DFT results

Formula & Theory & Result \\
\hline
film of V₆C₅(0001) [P3₁12] on GeTe(111) [Fm-3m] & r2SCAN+rVV10 & shortest interfacial contact distance 2.00 Å; interface dipole Δ 0.77 eV \\
film of AlF₃(0001) [R-3c] on WSe₂(0001) [P6₃/mmc], coincidence cell 2 & r2SCAN+rVV10 & shortest interfacial contact distance 3.09 Å; interface dipole Δ -0.0644 eV \\
film of Ni(110) [Fm-3m] on Cu₂O(110) [Pn-3m] & r2SCAN+rVV10 & shortest interfacial contact distance 1.96 Å \\
film of Ti₂AlC(0001) [P6₃/mmc] on AlInP₂(112) [P-4m2] [zincblende (110)] & r2SCAN+rVV10 & shortest interfacial contact distance 2.48 Å; interface dipole Δ 0.35 eV \\